{"compound": "Cs2PaI4Br2", "space_group": "C2/m", "method": "r2SCAN+rVV10", "⟨V_Bader⟩(Cs) [Å³]": 40.6, "⟨V_Bader⟩(Pa) [Å³]": 21.6, "⟨V_Bader⟩(I) [Å³]": 51.1, "⟨V_Bader⟩(Br) [Å³]": 40.8}
{"compound": "MgTaBi", "space_group": "P4/nmm", "method": "LAK", "computed band gap Eg [eV]": 0.00}
{"compound": "Pu3As2N2", "space_group": "C2/m", "method": "r2SCAN", "distance between the nearest plutonium and nitrogen atoms [angstrom]": 2.15, "distance between the nearest plutonium and arsenic atoms [angstrom]": 2.86}
{"compound": "C16H15ClN2O2S", "space_group": "P-1", "method": "r2SCAN+rVV10", "distance between the nearest hydrogen and oxygen atoms [angstrom]": 0.97, "distance between the nearest hydrogen and nitrogen atoms [angstrom]": 1.05, "distance between the nearest carbon and hydrogen atoms [angstrom]": 1.08, "distance between the nearest carbon and oxygen atoms [angstrom]": 1.23, "distance between the nearest carbon and nitrogen atoms [angstrom]": 1.31, "C–C nearest-neighbor distance [angstrom]": 1.38}